Computed values

Q: What does r2SCAN meta-GGA give for Ti2Cu3Ga3 in Pmmm?
A: The D(E$_F$) is 0.60 per eV per atom.